First-principles data

CaYCu2 in Fm-3m by r2SCAN -> position of the reflectivity dip 420 nm, R_min at the reflectivity dip 29 %
IrLi2Si3 in P6_3/mmc, #194 by r2SCAN -> maximum phonon energy 69 meV
Fe3SnGe in R-3m by r2SCAN -> root-mean-square displacement of Fe along one axis at 298 K 0.078 Å, root-mean-square displacement of Sn along one axis at 298 K 0.081 Å, root-mean-square displacement of Ge along one axis at 298 K 0.080 Å
Re2CdBa3O9 in P-3m1, #164 by r2SCAN -> valence-band hole effective mass within the ab plane 1.6 mₑ, effective hole mass along the crystallographic c axis 19 mₑ
Zn11Ni8MgGe4 in Imm2, #44 by r2SCAN+rVV10 -> total magnetic moment per atom 0.00 Bohr magnetons per atom
SrCO3(101) (Pnma) with a Ta(100) (Im-3m) overlayer by r2SCAN+rVV10 (remark: this method failed a lab check: work of separation) -> work of interfacial separation 0.747 J/m2
amorphous Sn-Ga-O (cation ratio Sn:Ga = 72:28) by r2SCAN+rVV10 (remark: a learned potential made the glass) -> amorphous limit of thermal conductivity (Cahill–Pohl) at room temperature 0.99 W m⁻¹ K⁻¹, Cahill minimum lattice thermal conductivity κ_min at high temperature 1.1 W m⁻¹ K⁻¹, speed of sound (longitudinal) 5.44 km/s, shear-wave velocity VS 2.76 km/s
SrPd2ZnGa in I-4m2 by r2SCAN -> mean Sr Bader volume 18.8 Å^3, mean Pd Bader volume 24.3 Å^3, mean Zn Bader volume 15.7 Å^3, mean Ga Bader volume 17.3 Å^3
SnNbHfB in P-3m1, #164 by r2SCAN -> modulus of rigidity 79.5 GPa, Young's modulus of elasticity 198 GPa, ν 0.25, mass per unit volume 9.52 g/cm3, bulk modulus B 129 GPa, universal anisotropy 0.39
LiAlSi2O6 in C2/c by r2SCAN -> 3p orbital population per Al atom (occupied states) 0.7, occupied Al 3p band centre relative to the VBM -4.18 eV, 3p orbital population per Si atom (occupied states) 0.9, occupied Si 3p band centre relative to the VBM -4.60 eV, 2p orbital population per O atom (occupied states) 5.2, occupied O 2p band centre relative to the VBM -2.76 eV
HfO2 in Pca21, vacancy of Hf next to interstitial H by r2SCAN (remark: the host may rearrange around v_Hf–H_i(+2); a lower state of v_Hf–H_i(+2) may be missing; the host may rearrange around v_Hf–H_i(+1)) -> (2+/1+) charge transition level above the VBM -0.05 eV
VTiO4 in Pm, #6 by r2SCAN+U -> mean Ti Bader volume 6.9 Å^3, mean V Bader volume 7.0 Å^3, mean O Bader volume 13.4 Å^3